Ag1 Au1 K2 (Cmcm) | DFT (r2SCAN) | unit-cell volume 481.8 Å³ | number of formula units Z 4 | volume per atom 30.11 Å³
LiNbO3-type zinc metatitanate (R3c) | DFT (PBE) | unit cell volume (hexagonal axes) 319.1 Å³ | number of atoms in the cell 30 | volume per atom 10.64 Å³